Simulation summary

- 3C-silver, (001) biaxial strain, ε = -1%: DFT (PBEsol) density 10.81 g/cc, average distance from each atom to its closest neighbor 2.837 angstrom, shortest Ag nearest-neighbour distance 2.837 angstrom, maximum first-shell bond length around silver 2.875 angstrom, out-of-plane strain normal to (001) 1.589 %; vs lab value: unstrained Ag (Fm-3m): density 10.5 g/cm³ (bulk)
- trigonal CaHfBr6 in P-31m: r²SCAN+D3 density 4.20 g/cc, decomposition energy (negative if stable) 39 meV/atom